CdTiCSe in Pmm2, no. 25 by DFT (LDA) => cell volume V 75.33 Å³, number of atoms in the cell 4, volume per atom 18.83 Å³
Li$_2$Ba$_3$O$_4$ in C2/c, no. 15 by DFT-r2SCAN => unit cell volume 596.9 Å³, number of atoms in the cell 36
Zr$_5$CuPb$_3$ in P6$_3$/mcm, no. 193 by MACE-MPA-0 (machine-learned potential) => unit cell volume (Z = 2) 401.4 Å³, volume per atom 22.30 Å³
B$_3$ScAl$_2$N$_6$ in P31m, no. 157 by DFT-PBEsol => unit cell volume 105.3 Å³, number of formula units Z 1
NaH in Fm-3m by PW91 => unit-cell volume 114.4 Å³, number of formula units Z 4
HgSn$_3$S$_2$Te$_2$ in Cm, no. 8 by DFT-HSE06 => unit-cell volume 503.5 Å³, number of atoms in the cell 16, volume per atom 31.47 Å³
NaCu7Ga8O16 in C2/m by r2SCANh => unit cell volume 701.4 Å³, number of formula units Z 2
SrPtNi in Imma, no. 74 by MACE-MPA-0 (machine-learned potential) => volume of the unit cell 224.4 Å³, number of atoms in the cell 12
Au$_2$O in Imma, no. 74 by SevenNet-l3i5 (machine-learned potential) (remark: doubtful: it relaxed to a cell whose proportions differ from the given one's by over 8%) => unit cell volume (12 atoms) 210.8 Å³
ZrTi2Pt2NiGe3 in Cm by MACE-MPA-0 (machine-learned potential) => cell volume (Z = 2) 320.3 Å³, volume per atom 17.80 Å³
K$_{15}$In$_7$Ir$_8$O$_{30}$ in P$\bar{1}$, no. 2 by DFT-r2SCAN => cell volume 816.6 Å³, number of atoms in the cell 60, volume per atom 13.61 Å³
Cd$_2$SeS in R3m, no. 160 by DFT-r2SCAN => unit-cell volume (hexagonal axes) 324.8 Å³, number of formula units Z 3, volume per atom 27.07 Å³